With DFT (PBEsol), we obtain for Ga$_{2}$In$_{2}$AsSb$_{3}$ (P$\bar{4}$m2) (on the lattice of In2Al2AsSb3) a lowest ω$_{opt}$(Γ) (< 0 if imaginary) of 40.80 1/cm.
Calculations on Fe$_{2}$LaSi (R3m) with DFT (PBEsol) yield a lowest ω$_{opt}$(Γ) (< 0 if imaginary) of 111.2 1/cm.
With rVV10, we obtain for ordered ZrS0.5Se0.5Te (P3m1, #156) (+0.8% uniaxial strain parallel to [11-20]) a lowest ω$_{opt}$(Γ) (< 0 if imaginary) of 18.94 1/cm.
Calculations on AuPS$_{2}$ (Cm) (+0.8% uniaxial strain along [001]) with rVV10 yield a lowest ω$_{opt}$(Γ) (< 0 if imaginary) of 84.03 1/cm.
With hybrid DFT (HSE06), we obtain for AlBiPAs (Cc) a lowest ω$_{opt}$(Γ) (< 0 if imaginary) of 49.49 1/cm.
Calculations on Sn$_{2}$LiAgBr$_{6}$ (R3) (on the lattice of NaLiSn2Br6) with DFT (PBEsol) yield a lowest ω$_{opt}$(Γ) (< 0 if imaginary) of 35.70 1/cm, an ε$_{∞}$ (isotropic average) of 5.159, an isotropically averaged refractive index n(λ → ∞) of 2.271 and a birefringence (n$_{e}$ − n$_{o}$) of -0.020.
Calculations on C$_{5}$H$_{8}$BrIN$_{2}$OSe (P$\bar{1}$) with SevenNet-l3i5+D3(BJ) (machine-learned potential) yield a lowest ω$_{opt}$(Γ) (< 0 if imaginary) of 33.33 1/cm.
Calculations on B3As2Sb (Imm2) (-2.4% biaxial strain in the (010) plane) with DFT (PBEsol) yield a lowest ω$_{opt}$(Γ) (< 0 if imaginary) of 139.3 1/cm.
Calculations on ZnHgCd$_{2}$Se$_{4}$ (R3m) with PET-MAD-S 1.6 (machine-learned potential) yield a lowest ω$_{opt}$(Γ) (< 0 if imaginary) of 22.25 1/cm, an isotropic average of the lattice thermal conductivity tensor at room temperature of 1.065 W/m-K, a lattice thermal conductivity perpendicular to the c axis at room temperature of 1.345 W/m-K, a κ$_{L}$,c(300 K) of 0.504 W/m-K and a directionally averaged lattice thermal conductivity at room temperature without isotope scattering of 1.074 W/m-K.
Calculations on AuRbS$_{2}$ (Pmmm) with PET-OMat-S (machine-learned potential) yield a lowest ω$_{opt}$(Γ) (< 0 if imaginary) of 52.51 1/cm, an isotropic average of the lattice thermal conductivity tensor at room temperature of 1.968 W/m-K and a directionally averaged lattice thermal conductivity at room temperature without isotope scattering of 1.995 W/m-K.
With r2SCAN+rVV10, we obtain for r-BN (R3m) (-1% biaxial strain in the (0001) plane) a lowest ω$_{opt}$(Γ) (< 0 if imaginary) of 756.5 1/cm.
Calculations on AsCl$_{2}$Br (P1) (at 8 GPa) with DFT (LDA) yield a lowest ω$_{opt}$(Γ) (< 0 if imaginary) of 69.23 1/cm.
Calculations on TiN (titanium nitride) (P$\bar{6}$2m) with hybrid DFT (HSE06) yield a lowest ω$_{opt}$(Γ) (< 0 if imaginary) of 177.5 1/cm.
Calculations on InScLiCa (F$\bar{4}$3m) (on the lattice of CaMgScIn) with optB88-vdW yield a lowest ω$_{opt}$(Γ) (< 0 if imaginary) of 124.7 1/cm.
Calculations on RaMgSbH (P3m1) with DFT (r2SCAN) yield a lowest ω$_{opt}$(Γ) (< 0 if imaginary) of 79.05 1/cm.
Calculations on W$_{5}$TiTa$_{4}$ (P4/mmm) with DFT (r2SCAN) yield a lowest ω$_{opt}$(Γ) (< 0 if imaginary) of 37.60 1/cm.
With PET-OMat-S (machine-learned potential), we obtain for Mo2Rh3Ni (P-6m2) a lowest ω$_{opt}$(Γ) (< 0 if imaginary) of 65.84 1/cm.
Calculations on ordered Mg$_{0.5}$Cd$_{0.5}$O (Pmmn) with DFT (PBEsol) yield a lowest ω$_{opt}$(Γ) (< 0 if imaginary) of 93.37 1/cm, an ε$_{∞}$ (isotropic average) of 4.825 and an isotropically averaged refractive index n(λ → ∞) of 2.197.
Calculations on CoPt$_{3}$Fe$_{2}$ (C2/m) with PET-OMat-S (machine-learned potential) yield a lowest ω$_{opt}$(Γ) (< 0 if imaginary) of 84.01 1/cm.
With DFT (r2SCAN), we obtain for InAl3P3As (Pmm2) (at 1.5 GPa) a lowest ω$_{opt}$(Γ) (< 0 if imaginary) of 74.67 1/cm, an ε$_{∞}$ (isotropic average) of 7.994 and an isotropically averaged refractive index n(λ → ∞) of 2.827.
With HSE06+D3(BJ), we obtain for CdSrAsI (R$\bar{3}$m) (+1% biaxial strain in the (0001) plane) a lowest ω$_{opt}$(Γ) (< 0 if imaginary) of 31.81 1/cm.
Calculations on GaAsO$_{4}$ (gallium arsenate) (I4$_{1}$/amd) with SevenNet-0 (machine-learned potential) yield a lowest ω$_{opt}$(Γ) (< 0 if imaginary) of 53.72 1/cm.
With SevenNet-l3i5 (machine-learned potential), we obtain for PbTe (lead telluride) (P6$_{3}$/mmc) (-1.6% uniaxial strain along [11-20]) a lowest ω$_{opt}$(Γ) (< 0 if imaginary) of 18.99 1/cm.
Calculations on Li$_{2}$HCl (R$\bar{3}$m) (+3% biaxial strain in the (0001) plane) with DFT (PBEsol) yield a lowest ω$_{opt}$(Γ) (< 0 if imaginary) of 206.9 1/cm.